BiHgCsF₆ (#149) by HSE06 => bulk elastic modulus 20 GPa
La3In2Ga (P-3m1) by r²SCAN+D3(BJ) => volume per atom 29 Å³/atom
PdAg₂F₈ (#12) by r2SCAN => density of states effective mass for electrons 4.4 m_0, effective DOS N_c (T = 300 K) 2.3e+20 per cm³, energy difference from the first conduction band to the next with the same spin 0.09 eV, effective mass of holes 4.6 m_0, effective hole mass for density of states calculations 8.5 m_0, N_v at 300 K 6.3e+20 per cm³
AlAsS₄ (#112) by r²SCAN+rVV10 => aluminum electric field gradient (V_zz) -1.24 ×10²¹ V/m², quadrupole asymmetry parameter for aluminum 0.19, absolute value of the nuclear quadrupole coupling constant of aluminum 4.41 MHz, highest-frequency Al NQR line 1.31 MHz, arsenic electric field gradient (V_zz) -0.58 ×10²¹ V/m², quadrupole asymmetry parameter for arsenic 0.63
TeCl4 (C2/c) by r²SCAN+rVV10, corrected for spin-orbit coupling => E_form -0.8 eV atom⁻¹; vs measured: formation enthalpy -323 kJ/mol (298 K)
Sn₃TiS₂Se₆ (#8), 2D sheet, layer count 1 by HSE06+D3 => cleavage energy 0.2 J/m^2
Fm-3m Pd(100) on Fm-3m MgO(100) by r²SCAN+rVV10 with HSE06 band edges (remark: this method failed a lab check: a barrier's change between two metals on one substrate) => Schottky barrier height for electrons 3.92 eV, Schottky barrier height for holes 2.78 eV
a-Se₅₇Sb₃₈S₅ by r²SCAN+rVV10 (remark: a learned potential made the glass) => material density 5.15 g cm⁻³
Co2RhBi3 (P63/mcm) by r²SCAN+rVV10 => G-modulus 44 GPa, Young's modulus of elasticity 115 GPa
Ca6As2PN (P21/c) by r²SCAN+rVV10 => electron effective mass m_e* along the b direction 0.31 m_0, m_e*[100] 0.37 m_0, effective electron mass along c* 0.66 m_0
InAgGeS₄ (#82) by r²SCAN+rVV10 => G-modulus 13.7 GPa, Young's modulus of elasticity 36.6 GPa, Poisson's ratio 0.33, D_calc 4.16 g cm⁻³, K 35.9 GPa, universal elastic anisotropy index 1.6
Pb₂NaKAs₂ (#156) by r²SCAN+rVV10 shifted to the HSE06 gap => refractive index in the long-wavelength limit 3.45, optical permittivity ε_opt 11.9, index of refraction n for 589 nm light 4.32, Δn (long-wavelength limit) 0.364, optical anisotropy Δn (589 nm) 1.161, threshold energy for direct absorption of 1 per micrometer 0.79 eV
Al₄Au₅ (#71) by r2SCAN => Bader partial charge averaged over Au sites -1.45 e, Bader partial charge averaged over Al sites 1.81 e
Mg₄N₂S (#63) by r2SCAN => N 2p orbital occupancy per atom 5.0, DOS-weighted average of E − E_VBM over occupied N 2p states -1.60 eV, S 3p orbital occupancy per atom 5.4, DOS-weighted average of E − E_VBM over occupied S 3p states -3.38 eV
AlSbO₄ (#109) by r²SCAN shifted to the HSE06 gap => n_o(589 nm) 1.86, index of refraction for c-polarized light (589 nm) 1.94
Al₄CoY₂Ge₂, (001)-oriented slab, thickness t ≈ 10 Å (ordered-cell indices), La substitution at the outermost Y sites by LDA => WF 2.6 eV